With r2SCAN+U, we obtain for V₂OF₈ (P2/c, No. 13) (remark: not an altermagnet) a transport spin polarization for the optimal current direction of 0.00 %, a maximal altermagnetic spin-splitting energy of 0.00 eV and a mean altermagnetic spin-splitting energy ⟨ΔE⟩ of 0.000 eV.
Calculations on Ce₂Cu₂Hg (Cmmm, No. 65) with r2SCAN meta-GGA (remark: not an altermagnet) yield a transport spin polarization for the optimal current direction of 0.00 %, a maximal altermagnetic spin-splitting energy of 0.00 eV and a mean altermagnetic spin-splitting energy ⟨ΔE⟩ of 0.000 eV.
With r2SCAN meta-GGA, we obtain for GdInO3 (P63cm) (remark: not an altermagnet) a transport spin polarization for the optimal current direction of 0.00 %, a maximal altermagnetic spin-splitting energy of 0.00 eV and a mean altermagnetic spin-splitting energy ⟨ΔE⟩ of 0.000 eV.